| compound | symmetry | theory | result |
|---|---|---|---|
| Li2Al3Sn | P4/mmm | r2SCAN | unit cell volume (6 atoms) 107.3 Å³ |
| nitratine (NaNO₃) | R3̄c | SevenNet-0 (machine-learned potential) | unit cell volume (hexagonal axes, Z = 6) 391.1 Å³ |
| Pb₄GeSe₅ | I4 | PET-MAD-S 1.6 (machine-learned potential) | unit cell volume (20 atoms) 572.2 Å³ |
| Sr₃NiCoO₅ | C2/c | r2SCAN+U | unit cell volume 556.4 Å³; number of formula units Z 4; volume per atom 13.91 Å³ |
| delafossite ScCuO2 | R-3m | SevenNet-l3i5 (machine-learned potential) | unit cell volume (hexagonal axes, 12 atoms) 156.5 Å³ |
| Sc₂Co₃PtAg₂ | Fmmm | r2SCAN | unit cell volume 482.9 Å³; number of formula units Z 4 |
| KAgF₂ | P6₃/mmc | vdW-DF-cx | unit cell volume 133.5 Å³; number of formula units Z 2 |
| Ca(OH)2 | P-3m1 | revTPSS | unit cell volume 55.15 Å³; number of formula units Z 1 |
| Sn₂PbGeSi₄O₁₆ | Cm | r2SCAN | unit cell volume 467.9 Å³; number of formula units Z 2; volume per atom 9.747 Å³ |
| Al2C3N6 | R-3c | SevenNet-l3i5 (machine-learned potential) | unit cell volume (hexagonal axes, Z = 6) 724.8 Å³ |
| CrSn₂ | I4/mcm | PBEsol | unit cell volume (12 atoms) 222.4 Å³ |
| ordered In₀.₇₅Al₀.₂₅P | Cm | BLYP+D3 | unit cell volume (16 atoms) 409.5 Å³ |
| LaInO3 | P63/mmc | HSE06 | unit cell volume 156.2 Å³; number of atoms in the cell 10 |
| Hg₄SnTe₄Se | Cm | PBEsol | unit cell volume (Z = 2) 675.5 Å³ |
| ScNiAl₂ | Cmcm | r2SCAN+rVV10 | unit cell volume 250.9 Å³; number of formula units Z 4 |
| InAl₂P₃ | I4̄m2 | r2SCAN | unit cell volume 265.0 Å³; number of atoms in the cell 12 |